Simulation summary

When a niobium-on-antimony substitution (NbSb) (site 1 of 2) in Y8Sb3Te4 (space group C2/m, No. 12) (on 1 of 6 sublattice sites) is calculated with HSE (remark: doubtful: it includes the strain energy of another functional's geometry), the energy of substitution is 5.0 eV. We ran HSE on a calcium-on-strontium substitution (CaSr) (5-fold site) in Sr5InGa5 (space group P-6m2, No. 187) (on 1 of 15 sublattice sites) and found that its energy of substitution is -0.1 eV. We ran LDA on a lead-on-magnesium substitution (PbMg) in MgMnP (space group P4/nmm, No. 129) (on 1 of 8 sublattice sites) (remark: doubtful: it includes the strain energy of another functional's geometry) and found that its energy of substitution is 5.5 eV. When a tin-on-copper substitution (SnCu) in CuPN2 (space group I-42d, No. 122) (on 1 of 8 sublattice sites) is calculated with HSE (remark: doubtful: it includes the strain energy of another functional's geometry), the energy of substitution is 5.4 eV. We ran GGA-PBEsol on a nickel-on-copper substitution (NiCu) in ScCu4In (space group F-43m, No. 216) (on 1 of 16 sublattice sites) and found that its energy of substitution is 0.0 eV. When a niobium-on-indium substitution (NbIn) in Bi2Te3-type diindium tritelluride (on 1 of 14 sublattice sites) is calculated with MACE-MPA-0 (machine-learned potential) (remark: doubtful: it includes the strain energy of another functional's geometry), the energy of substitution is -0.3 eV. We ran GGA-PBEsol on a bromine-on-oxygen substitution (Br_O) (1-fold site) in α-vanadium(V) oxide (space group Pmmn, No. 59) (on 1 of 20 sublattice sites) and found that its energy of substitution is 2.0 eV. We ran HSE on Pd substituting for Mo (6-fold site) in Mo3B2 (space group P4/mbm) (1 in 18) and found that its energy of substitution is 1.7 eV.